First-principles data

formula  symmetry  system  theory  theoretical bandgap energy [eV]  lab value
β-hafnium nitride bromide  R3̄m  -  GW (G0W0@r2SCAN)  3.01  -
laitakarite (Bi₄Se₃)  -  +3% biaxial strain in the (0001) plane  HSE06+D3(BJ)  0.00  -
LiYTi₂O₆  R3  -  DD-RSH-CAM  5.95  -
NbTi₂Mo₂S₁₀  Cm  -  r2SCAN+D3(BJ)  0.00  -
(NF₃)(CF₄)  Cm  -  HSE06+D3  9.39  -
AgCd₂WO₆  C2/m  -  r²SCAN  0.65  -
Cu₃PTe₄  P4̄3m  -  HSE  0.00  -
Ni₃Cu₃Sn₂  Pmmm  -  rev-vdW-DF2  0.00  -
Ba₃In₄O₉  R32  -  DD-r2SCANH with spin-orbit coupling  4.03  -
Rb₄BiNp₃Te₈  R3̄m  -  r2SCAN+rVV10  1.13  -
As₂SSe₂  C2/m  -  HSE06+D3(BJ)  1.12  As2SSe2 (amorphous): optical gap 1.62 eV (298 K, glass; edge at 15% transmission, 0.178 cm thick (absorption about 8 cm-1), optical transmission)
CdZnSeTe  P3m1  -4.5% biaxial strain in the (0001) plane, other dimensions held  HSE  1.06  -
Ti3Os  Fm-3m  -  r²SCAN  0.00  -
orthorhombic lanthanum tantalate  -  -  HSE  4.99  -
Cr₅Fe₃ (010) surface  Cmmm  3.9 Å film  EV93  0.00  -
cubic silicon pyrophosphate  Pa3̄  -  HSE  7.94  -